DFT results

- CuLaTe2 (P2/m, no. 10): r2SCAN+rVV10 isochoric specific heat at 298 K 0.213 J/(g K)
- SnAuCoSe3 (Cmcm, no. 63): DFT (r2SCAN) density 7.79 g/cm³
- C5H4O2N2 (P21/m, no. 11): r2SCAN+rVV10 bulk over shear modulus 1.82, longitudinal sound speed 4.74 km/s, transverse sound speed 2.67 km/s, mean sound speed 2.97 km/s, Debye temperature 420 K, minimum lattice thermal conductivity 1.3 W/(m K)
- tetragonal zircon VBiO4: DFT (LDA) isotropic shear modulus 37.7 GPa, isotropic Young's modulus 103 GPa, isotropic Poisson's ratio 0.371, elastic constant C11 221 GPa, elastic constant C12 50.8 GPa, elastic constant C13 95.7 GPa
- SnAg2BaSe2S2 (C2, no. 5), negative charge carriers (e⁻): r2SCAN + spin-orbit coupling (remark: The undoped crystal's own electrons and holes change the coefficient by 10 μV/K or more up to 10¹⁸ per cm³ at 900 K, and the second set's often at heavier doping and lower temperature too. Those values hang on the gap, and on giving electrons and holes the same relaxation time. r2SCAN usually makes a gap too narrow. HSE06 gives these bands a gap of 1.14 eV) Seebeck coefficient at 900 K (doping 1e+18 per cm³) -293 μV/K, Seebeck coefficient at 900 K (doping 1e+19 per cm³) -304 μV/K, Seebeck coefficient at 900 K (doping 1e+20 per cm³) -145 μV/K, Seebeck coefficient at 900 K (doping 1e+21 per cm³) -73 μV/K
- ZrAg2Sr2S5 (C2/m, no. 12): DFT (r2SCAN) rms displacement at 298 K (Ag, a) 0.176 Å, rms displacement at 298 K (Ag, b) 0.207 Å, rms displacement at 298 K (Ag, c) 0.157 Å, rms displacement at 298 K (Sr, a) 0.119 Å, rms displacement at 298 K (Sr, b) 0.091 Å, rms displacement at 298 K (Sr, c) 0.106 Å
- ordered Sc0.5Ga0.5N (P3m1, no. 156): DFT (r2SCAN) (remark: the magnetic order is undecided) net moment 0.01 μB per atom
- Ni2Mg3Y3 (C2/m, no. 12): DFT (r2SCAN) interband ε2 (0.5 eV) 77, interband ε2 (0.75 eV) 45, interband ε2 (1 eV) 28, interband ε2 (1.25 eV) 21, interband ε2 (1.5 eV) 18, interband ε2 (2 eV) 16
- Sr6SeS5 (C2/m, no. 12): r2SCAN+rVV10 elastic constant (C46) 12.3 GPa
- α-Ga2O3 (R-3c, no. 167), without spin polarization: DFT (r2SCAN) density 6.46 g/cm³, cohesive energy 4.91 eV/atom [observed: Ga2O3 (C2/m): cohesive energy 4.94 eV per atom (heats of formation); Ga2O3 (α (corundum), R-3c): density 6.4762 g/cm³ (297 K, X-ray density)]
- Ti3CuC (Pm-3m): DFT (r2SCAN) absorption of a small sphere in water (400 to 700 nm) 13 μm²/μm³, absorption of a small sphere in water (700 to 1350 nm) 4.2 μm²/μm³
- (110)-oriented Rh3Mn surface (Pm-3m, no. 221): r2SCAN+rVV10 surface energy 2.71 J/m²
- EuOHCl (P63mc, no. 186): DFT (r2SCAN) field gradient Vzz (Cl) 1.38 ×10²¹ V/m², field gradient's asymmetry (Cl) 0.00, quadrupole coupling size (Cl) 2.73 MHz, highest NQR line (Cl) 1.36 MHz
- Ba2CoAs2O8 (P-1, no. 2): r2SCAN+U and HSE06 highest polar longitudinal frequency 898 cm-1
- wurtz-stannite CdCu2SiS4, temperature: 300, bands: hse06, carriers: holes, doping: 19: strained cells' levels (r2SCAN, without spin-orbit coupling) holes' deformation potential 1.2 eV
- AlGaMgS4 (I-4, no. 82), absolute temperature 300 K: DFT (r2SCAN) frequency below which heat is carried in 100 nm grains (50%) 70 cm-1, frequency below which heat is carried in 100 nm grains (90%) 144 cm-1
- YTa3N6 (P21/m): HSE06 + spin-orbit coupling undoped Seebeck coefficient with scattering by density of states (900 K) -374 μV/K
- SbSeI (Pnma, no. 62): r2SCAN+rVV10 mean electron mass 0.33 electron masses
- Bi2ZnNiO6 (P21/c): hybrid DFT (HSE06) calculated least direct gap 0.79 eV
- Al3Ga2P4As (Imm2, no. 44), -2.4% (010) biaxial strain: DFT (LDA) volume 19.7 Å³ per atom
- Al6Rh4NbTa (I4/mmm, no. 139): PET-OMat-S (machine-learned potential) energy of formation -0.80 eV per atom
- NaCs2IF6 (P-1, no. 2): DFT (r2SCAN) energy above hull 50 meV/atom, cohesive energy 3.25 eV/atom, density 4.31 g/cm³, formation energy with spin-orbit coupling -2.354 eV/atom
- NbAlO4 (P2, no. 3): DFT-PBEsol static permittivity 5.5 [observed: NbAlO4 (C2/m): static permittivity 12 (ceramic, at microwave frequency)]
- CsMoO6I (Pna21, no. 33): DFT (r2SCAN) highest polar longitudinal frequency 969 cm-1